First-principles data

r2SCAN run on Chinese purple (BaCuSi2O6) (space group I4_1/acd) finished: highest phonon frequency = 1112 cm-1, highest longitudinal phonon frequency at gamma = 1112 cm-1, mean phonon frequency = 444 cm-1, Debye temperature of the mean phonon frequency = 851 K, widest phonon gap = 104 cm-1, zero point energy = 82.5 meV/atom
PBEsol run on potassium copper iridium hydride (K2CuIrH6) (space group P-3m1) finished: mean electron mass = 0.71 electron masses